Task: estimate the r²SCAN+rVV10 result for Y4BiTe3 (space group Cmmm).
Answer: plasma frequency ωp 4.54 eV, r.m.s. Fermi speed 6.80 ×10⁵ m/s, λ × ρ0 17.2 ×10⁻¹⁶ Ω m², lowest free-carrier plasma energy 4.53 eV, maximum plasma energy ħω_p 4.56 eV and resistivity–mean free path product along the best axis 17.0 ×10⁻¹⁶ Ω m²

Task: estimate the r2SCAN result for Dy2ReC2 (space group Pnma).
Answer: plasma frequency ωp 2.51 eV, r.m.s. Fermi speed 3.13 ×10⁵ m/s, λ × ρ0 27.5 ×10⁻¹⁶ Ω m², lowest free-carrier plasma energy 2.22 eV, maximum plasma energy ħω_p 2.81 eV and resistivity–mean free path product along the best axis 21.2 ×10⁻¹⁶ Ω m²